Within r²SCAN, Y10In3As3 [#189] is found to have an As 4s orbital occupancy per atom of 1.6, a normalized first moment of the occupied As 4s projected density of states about EF of -11.17 eV, an As 4p orbital occupancy per atom of 3.9 and a normalized first moment of the occupied As 4p projected density of states about EF of -3.23 eV.

Within r2SCAN+rVV10, Eu2(C4O4)2(C2O4)·4H2O [#14] is found to have a calculated energy gap of 0.12 eV.

Within r2SCAN+SOC, Ba3Ag2Sn2(010) [#12] (12.4 Å thick) is found to have a work function φ of 2.66 eV.

Within r2SCAN+rVV10, BaSrCu3 [#156] is found to have an atomic volume of 27.8 Å3/atom.